First-principles data

Zn2CoO3 in Imm2, temperature: 300; Boltzmann equation in r2SCAN; mean phonon Γ/ω at 300 K (r2SCAN BTE) 0.60 %; proportion of κ_L due to wave-like phonon tunnelling at 300 K (Boltzmann equation, r2SCAN) 1.00 %
NiSnBr6 in P-31c; Boltzmann equation in r2SCAN+rVV10; mean phonon Γ/ω at 300 K (r2SCAN BTE) 1.84 %